Calculated properties

According to PBEsol, MgLaY (space group No. 107) has a lowest zone-center optical phonon frequency (negative if imaginary) of 97.36 cm^-1.

According to r²SCAN, V4In3 (space group P6/mmm) (remark: not the ground state; doubtful) has a lowest zone-center optical phonon frequency (negative if imaginary) of 28.51 cm^-1.

At the MACE-MPA-0 (machine-learned potential) level, NiTa2O6 (space group No. 65) (remark: not the ground state) shows a lowest zone-center optical phonon frequency (negative if imaginary) of 28.16 cm^-1.

At the r²SCAN level, tetragonal YC2 (space group No. 139) (ε_biax = +2% in the (001) plane) shows a lowest zone-center optical phonon frequency (negative if imaginary) of 294.7 cm^-1.